Q: What does PET-OMat-S (machine-learned potential) give for monoclinic SnC$_4$Si$_7$ (space group Cm, monoclinic)?
A: The cell volume is 334.1 Å³ and the number of formula units Z is 2.

Q: What does r2SCAN give for triclinic K$_4$H$_4$SeS$_3$ (space group P1, triclinic)?
A: The unit cell volume (12 atoms) is 383.1 Å³.

Q: What does PBE give for orthorhombic Ag$_5$CuSn$_2$ (space group Pmm2, orthorhombic)?
A: The unit cell volume is 149.4 Å³ and the number of atoms in the cell is 8.

Q: What does PBEsol give for trigonal TiSi$_3$C$_4$ (space group P3m1, trigonal)?
A: The unit cell volume (Z = 1) is 87.78 Å³.